DFT results

Experiment gives SnMgCu2Se4 (I-42m) a density of 5.197 g/cm³ (tetragonal, X-ray density).
Task: estimate the HSE06 hybrid DFT result for SnMgCu2Se4 (space group I-42m).
Answer: calculated lowest direct bandgap 1.04 eV, mass density 5.01 g/cc and ΔE vs. competing phases -4 meV atom⁻¹

Task: estimate the HSE06 hybrid DFT result for ramanite-(Cs) (CsB5O6(OH)4·2H2O).
Answer: calculated lowest direct bandgap 7.63 eV and calculated energy gap including spin-orbit interaction 7.63 eV